DFT results

rhombohedral InGa3O6 (No. 146)
functional: r²SCAN
unit cell volume (hexagonal axes): 310.4 Å³
number of formula units Z: 3
volume per atom: 10.35 Å³

Ti15WO32 (P-4m2)
functional: r2SCANh
unit cell volume: 546.2 Å³
number of formula units Z: 1
volume per atom: 11.38 Å³

tetragonal VMoC (No. 119)
functional: PBE
cell volume: 144.2 Å³
number of atoms in the cell: 12

CaLaPTe (R3m)
functional: HSE06
volume of the unit cell (hexagonal axes): 359.1 Å³
number of formula units Z: 3

zircon-type ScVO4
functional: r²SCAN
unit cell volume (24 atoms): 283.4 Å³

RaBi2O6 (P-31m)
functional: PBEsol
conventional cell volume (Z = 1): 161.7 Å³

orthorhombic Sc2Ga3 (No. 71)
functional: PET-OMAD-S (machine-learned potential)
unit-cell volume (Z = 2): 183.0 Å³
volume per atom: 18.30 Å³

hexagonal Ni6In2SnSb (No. 187)
functional: r²SCAN
unit-cell volume: 153.8 Å³
number of formula units Z: 1
volume per atom: 15.38 Å³